First-principles data

According to PET-OMat-S (machine-learned potential), hcp Ta (space group P6₃/mmc) has a volume of the conventional unit cell of 37.54 Å³ and a number of atoms in the cell of 2.
At the r²SCAN level, Cd4 Pt1 Sr1 (space group P6̄m2) shows a volume of the conventional unit cell (Z = 1) of 139.7 Å³ and a volume per atom of 23.28 Å³.